First-principles data

1. monoclinic TlCuPuSe2S in P21/m, #11: r2SCAN+rVV10 ΔE_hull 40 meV/atom, cohesive energy per atom 4.16 eV atom⁻¹, DOS at E_F 0.34 per eV per atom, γ_band 4.86 mJ/(mol K²), ρ 7.47 g/cm³, energy of formation including the spin-orbit interaction -1.015 eV atom⁻¹
2. CsInTe2 in C2/c: a learned potential, harmonic, at constant volume, without any electrons' part, on a structure that the potential relaxed and DFT didn't MLIP harmonic C_V(298 K) 97.6 J/(mol K)
3. tetragonal Mn2AlInN in P4/mmm, #123, constrained to the Mn2FeInN lattice: PBEsol+DMFT electronic specific-heat coefficient γ 50.80 mJ/(mol K²)
4. CTGS (Ca3Ga3TaSi2O14), temperature: 300: self-consistent phonons (a learned potential corrected by r2SCAN, on DFT's structure as the potential relaxed it when warm) vibrational free energy at 300 K from SCPH with an r2SCAN-corrected potential 48.9 meV/atom, SCPH phonon entropy S_ph(300 K) from an ML potential with an r²SCAN correction 426 J/(mol K), dynamical stabilization temperature (SCPH, r2SCAN-corrected potential) 0.0 K, anharmonicity score at 300 K for classical nuclei from SCPH with an r²SCAN-corrected ML potential 0.20
5. Ti6CuGa2 in P-62m: r2SCAN ΔE_hull 51 meV/atom, cohesive energy per atom 4.48 eV atom⁻¹, DOS at E_F 0.67 per eV per atom, γ_band 14.31 mJ/(mol K²), ρ 5.59 g/cm³
6. Pr2Mn3Cu9As7 in P-6: r2SCAN ΔE_hull 31 meV/atom, DOS at E_F 0.08 per eV per atom, γ_band 4.2 mJ/(mol K²), ρ 7.57 g/cm³, non-4f contribution to the total magnetic moment 4.84 μB per formula unit
7. rhombohedral Ti2OH in R-3m, #166: a learned potential, quasi-harmonic to first order, at constant pressure, without any electrons' part, on a structure that the potential relaxed and DFT didn't heat capacity at constant pressure at 300 K by a learned potential 68.4 J/(mol K)
8. monoclinic Ag2HfTe3 in C2/m, #12: r2SCAN, harmonic, at constant volume r²SCAN-calculated harmonic lattice heat capacity C_v at 298 K 146.4 J/(mol K)